1. C6H4MoN6O8Zn2 (space group I-42m): r2SCAN+rVV10 isochoric heat capacity (50 K) 94 J/(mol K), isochoric heat capacity (100 K) 176 J/(mol K), isochoric heat capacity (200 K) 273 J/(mol K), isochoric heat capacity (298 K) 348 J/(mol K), isochoric heat capacity (600 K) 500 J/(mol K), isochoric heat capacity (1000 K) 583 J/(mol K)
2. zircon-type holmium orthovanadate (HoVO4): r2SCAN isochoric heat capacity (50 K) 18.6 J/(mol K), isochoric heat capacity (100 K) 51.0 J/(mol K), isochoric heat capacity (200 K) 90.6 J/(mol K), isochoric heat capacity (298 K) 111.0 J/(mol K), isochoric heat capacity (600 K) 135.6 J/(mol K), isochoric heat capacity (1000 K) 144.0 J/(mol K)
3. ordered Ge0.5Si0.5S2 (space group I-4): r2SCAN isochoric heat capacity (50 K) 15.0 J/(mol K), isochoric heat capacity (100 K) 32.7 J/(mol K), isochoric heat capacity (200 K) 53.7 J/(mol K), isochoric heat capacity (298 K) 63.3 J/(mol K), isochoric heat capacity (600 K) 71.4 J/(mol K), isochoric heat capacity (1000 K) 73.5 J/(mol K)
4. Lu2O6W (space group P2/c): r2SCAN isochoric heat capacity (50 K) 30.6 J/(mol K), isochoric heat capacity (100 K) 73.8 J/(mol K), isochoric heat capacity (200 K) 135.9 J/(mol K), isochoric heat capacity (298 K) 170.1 J/(mol K), isochoric heat capacity (600 K) 207.0 J/(mol K), isochoric heat capacity (1000 K) 217.8 J/(mol K)
5. Mg2In2Se5 (space group P-3m1): r2SCAN+rVV10 isochoric heat capacity (50 K) 81.0 J/(mol K), isochoric heat capacity (100 K) 152.1 J/(mol K), isochoric heat capacity (200 K) 200.7 J/(mol K), isochoric heat capacity (298 K) 213.3 J/(mol K), isochoric heat capacity (600 K) 221.4 J/(mol K), isochoric heat capacity (1000 K) 223.2 J/(mol K)
6. Ge2O7V2 (space group C2/c): r2SCAN+U isochoric heat capacity (50 K) 30 J/(mol K), isochoric heat capacity (100 K) 80 J/(mol K), isochoric heat capacity (200 K) 153 J/(mol K), isochoric heat capacity (298 K) 196 J/(mol K), isochoric heat capacity (600 K) 248 J/(mol K), isochoric heat capacity (1000 K) 264 J/(mol K)
7. BiSe3Si (space group R-3): r2SCAN+rVV10 isochoric heat capacity (50 K) 50.0 J/(mol K), isochoric heat capacity (100 K) 83.5 J/(mol K), isochoric heat capacity (200 K) 107.0 J/(mol K), isochoric heat capacity (298 K) 115.5 J/(mol K), isochoric heat capacity (600 K) 122.0 J/(mol K), isochoric heat capacity (1000 K) 124.0 J/(mol K)
8. Ba2BrH3 (space group P-3m1): r2SCAN isochoric heat capacity (50 K) 48.0 J/(mol K), isochoric heat capacity (100 K) 67.2 J/(mol K), isochoric heat capacity (200 K) 85.8 J/(mol K), isochoric heat capacity (298 K) 103.2 J/(mol K), isochoric heat capacity (600 K) 132.0 J/(mol K), isochoric heat capacity (1000 K) 142.8 J/(mol K)
9. LiLa2NbO6 (space group P21/c): r2SCAN isochoric heat capacity (50 K) 37 J/(mol K), isochoric heat capacity (100 K) 91 J/(mol K), isochoric heat capacity (200 K) 165 J/(mol K), isochoric heat capacity (298 K) 201 J/(mol K), isochoric heat capacity (600 K) 235 J/(mol K), isochoric heat capacity (1000 K) 244 J/(mol K)
10. GeSeTe (space group C2/m): r2SCAN+rVV10 isochoric heat capacity (50 K) 34.2 J/(mol K), isochoric heat capacity (100 K) 54.6 J/(mol K), isochoric heat capacity (200 K) 68.1 J/(mol K), isochoric heat capacity (298 K) 71.7 J/(mol K), isochoric heat capacity (600 K) 74.1 J/(mol K), isochoric heat capacity (1000 K) 74.4 J/(mol K)
11. chromium sulfur bromide (CrSBr) (space group Pmmn): r2SCAN+rVV10 isochoric heat capacity (50 K) 16.8 J/(mol K), isochoric heat capacity (100 K) 38.4 J/(mol K), isochoric heat capacity (200 K) 60.3 J/(mol K), isochoric heat capacity (298 K) 67.5 J/(mol K), isochoric heat capacity (600 K) 72.9 J/(mol K), isochoric heat capacity (1000 K) 74.1 J/(mol K)
12. Pt8V (space group I4/mmm): r2SCAN isochoric heat capacity (50 K) 88.2 J/(mol K), isochoric heat capacity (100 K) 168.3 J/(mol K), isochoric heat capacity (200 K) 207.9 J/(mol K), isochoric heat capacity (298 K) 216.9 J/(mol K), isochoric heat capacity (600 K) 222.3 J/(mol K), isochoric heat capacity (1000 K) 224.1 J/(mol K)
13. ordered Mg0.5Zn0.5O (space group Pmc2_1): r2SCAN isochoric heat capacity (50 K) 5.0 J/(mol K), isochoric heat capacity (100 K) 14.2 J/(mol K), isochoric heat capacity (200 K) 29.4 J/(mol K), isochoric heat capacity (298 K) 38.0 J/(mol K), isochoric heat capacity (600 K) 46.4 J/(mol K), isochoric heat capacity (1000 K) 48.6 J/(mol K)
14. Co2GeMn (space group Fm-3m): r2SCAN isochoric heat capacity (50 K) 12.0 J/(mol K), isochoric heat capacity (100 K) 47.6 J/(mol K), isochoric heat capacity (200 K) 80.8 J/(mol K), isochoric heat capacity (298 K) 90.4 J/(mol K), isochoric heat capacity (600 K) 97.2 J/(mol K), isochoric heat capacity (1000 K) 98.8 J/(mol K)
15. Ca6SnO8 (space group Fm-3m): r2SCAN isochoric heat capacity (50 K) 28 J/(mol K), isochoric heat capacity (100 K) 116 J/(mol K), isochoric heat capacity (200 K) 249 J/(mol K), isochoric heat capacity (298 K) 306 J/(mol K), isochoric heat capacity (600 K) 356 J/(mol K), isochoric heat capacity (1000 K) 368 J/(mol K)
16. AlCaFGe (space group P4/nmm): r2SCAN isochoric heat capacity (50 K) 18.4 J/(mol K), isochoric heat capacity (100 K) 50.4 J/(mol K), isochoric heat capacity (200 K) 81.2 J/(mol K), isochoric heat capacity (298 K) 90.4 J/(mol K), isochoric heat capacity (600 K) 97.2 J/(mol K), isochoric heat capacity (1000 K) 98.8 J/(mol K)